Calculations on ZrWS3Te [P3m1] with DFT (LDA) yield a conventional cell volume (Z = 1) of 119.5 Å³. With r²SCAN+D4, we obtain for AuSeCl [P21/c] a volume of the unit cell of 311.6 Å³, a number of formula units Z of 4 and a volume per atom of 25.97 Å³.